Computed values

Within r2SCAN with HSE06 band edges, Zr on the Sm site in C2CsO6Sm in C2/c (at the chemical potential limit most favorable to the defect) is found to have a defect formation energy E^f for a mid-gap Fermi level of 0.68 eV.

Within DFT (r2SCAN), layered perovskite Li2O7SrTa2 in I4/mmm is found to have a compression modulus of 121 GPa.

CaAgP in Pnma (at 300 K) was studied in DFT (r2SCAN), where its median mean free path of heat-carrying phonons equals 28 nm, its median v_g of heat-carrying phonons equals 2.3 km/s and its median heat-carrier lifetime equals 12 ps.

YTiAu2Ge2 (yttrium titanium gold germanide) in P3m1 (in the YScAu2Ge2 lattice) was studied in AM05, where its net spin moment equals 0.00 μB/atom.